formula  symmetry  functional  net moment [μB/formula unit]
Mg<sub>2</sub>MnN<sub>3</sub>  Cmc2<sub>1</sub>  r2SCAN  0.00